First-principles data

When La3Co (P63/mcm) is calculated with r2SCAN meta-GGA, the magnitude of the Co quadrupole coupling constant is 4.39 MHz and the highest Co NQR frequency is 0.919 MHz. We ran r2SCAN meta-GGA on Sr2CaAg2Al7 (R-3m) and found that its magnitude of the Ca quadrupole coupling constant is 1.41 MHz, its highest Ca NQR frequency is 0.302 MHz, its electric field gradient V$_{zz}$ at Ag is -4.70 ×10²¹ V/m² and its η$_Q$(Ag) is 0.00. When CaGaAlSe$_4$ (calcium gallium aluminum selenide) (P4/nbm) is calculated with r2SCAN+rVV10, the magnitude of the Ga quadrupole coupling constant is 5.56 MHz, the highest Ga NQR frequency is 2.78 MHz, the electric field gradient V$_{zz}$ at Al is -0.65 ×10²¹ V/m², the η$_Q$(Al) is 0.00, the magnitude of the Al quadrupole coupling constant is 2.32 MHz and the highest Al NQR frequency is 0.695 MHz. We ran r2SCAN+U on CaVF$_4$ (calcium vanadium fluoride) (I4$_1$md) and found that its magnitude of the V quadrupole coupling constant is 0.890 MHz and its highest V NQR frequency is 0.191 MHz. When Ca2Pd4Zn5 (Fmmm) is calculated with r2SCAN meta-GGA, the magnitude of the Pd quadrupole coupling constant is 24.2 MHz and the highest Pd NQR frequency is 6.61 MHz. When SD-Li$_2$PO$_2$N is calculated with r2SCAN meta-GGA, the magnitude of the N quadrupole coupling constant is 2.85 MHz and the highest N NQR frequency is 2.55 MHz. We ran r2SCAN+rVV10 on Na$_3$BaSr$_2$Bi$_3$ intermetallic (Amm2) and found that its magnitude of the Sr quadrupole coupling constant is 31.5 MHz and its highest Sr NQR frequency is 5.25 MHz. We ran r2SCAN+U on RbNaNpBr$_6$ (rubidium sodium neptunium bromide) (P$\bar{3}$1c) and found that its magnitude of the Na quadrupole coupling constant is 0.256 MHz, its highest Na NQR frequency is 0.128 MHz, its electric field gradient V$_{zz}$ at Br is 11.6 ×10²¹ V/m², its η$_Q$(Br) is 0.40, its magnitude of the Br quadrupole coupling constant is 86.8 MHz and its highest Br NQR frequency is 44.5 MHz.